When rhombohedral NaRhS$_{2}$ [R3m, rhombohedral] is calculated with HSE06, the cell volume V (hexagonal axes, 12 atoms) is 214.2 Å³. We ran r2SCAN on orthorhombic Au$_{4}$Ge [Cmmm, orthorhombic] and found that its cell volume V is 185.6 Å³ and its number of atoms in the cell is 10. When KTlCu4Nb2S8 [Pm] is calculated with HSE06, the cell volume V is 395.1 Å³, the number of atoms in the cell is 16 and the volume per atom is 24.70 Å³. When calcite-type InBO3 [R-3c] is calculated with PBE, the cell volume V (hexagonal axes, Z = 6) is 326.8 Å³. We ran PET-OMat-S (machine-learned potential) on monoclinic AlIr$_{2}$Cu$_{21}$ [P2/m, monoclinic] and found that its cell volume V is 292.4 Å³ and its number of formula units Z is 1. We ran HSE06 on orthorhombic La$_{3}$Ni [Pnma, orthorhombic] and found that its cell volume V (16 atoms) is 495.7 Å³ and its volume per atom is 30.98 Å³. When trigonal Cs$_{2}$KBr$_{3}$ [P-3m1, trigonal] is calculated with PET-MAD-S 1.6 (machine-learned potential), the cell volume V (Z = 1) is 265.2 Å³. When NaNiPO4 [Cc] is calculated with r2SCAN+U, the cell volume V is 306.3 Å³, the number of formula units Z is 4 and the volume per atom is 10.94 Å³.